First-principles data

| Crystal | Symmetry | System | Theory | Remark | Result |
|---|---|---|---|---|---|
| Mo2S3 | P21/m | - | r²SCAN | - | intensity reflection coefficient at 450 nm 42 %; intensity reflection coefficient at 550 nm 40 %; intensity reflection coefficient at 633 nm 40 %; intensity reflection coefficient at 650 nm 40 % |
| Al4C2SSe | I-4 | - | TM | - | conduction-band effective mass 0.31 mₑ |
| F6NbSn | C2/m | - | r²SCAN | - | hull distance 99 meV atom⁻¹; cohesion energy 4.74 eV per atom; calculated density 3.57 g/cm^3; ΔEf with SOC -2.865 eV per atom |
| Al2Br3P3Si2 | P31m | free-standing 2D crystal, 2 layers | sX-LDA | doubtful | surface electron affinity 3.9 eV |
| Mn5Nb4W | P4/mmm | - | r²SCAN | - | unscreened plasma energy of the conduction electrons 4.54 eV; lowest principal unscreened plasma frequency 3.85 eV; lowest plasmon energy 11.25 eV; total solar absorptance of an opaque surface 40 %; daylight transmittance of a 10 nm film 10 %; hyperbolic window width 0.00 eV |
| alpha-alumina | R-3c | Ca-C pair (Ca_Al–C_Al) | HSE | C_Al–Ca_Al(-4) has rearranged away from the named sites; the host may rearrange around C_Al–Ca_Al(-4); C_Al–Ca_Al(-4) may not be converged | total magnetic moment in charge state -4 0 μB |
| RhSc2 | I4/mcm | - | r²SCAN | - | average net Bader charge per Sc atom 1.24 e; average net Bader charge per Rh atom -2.49 e |
| As4IrNiRu2Sr2 | C222 | -1.2% biaxial strain in the (010) plane | GGA-PBEsol | - | lowest zone-center optical phonon frequency (negative if imaginary) 39.23 cm^-1 |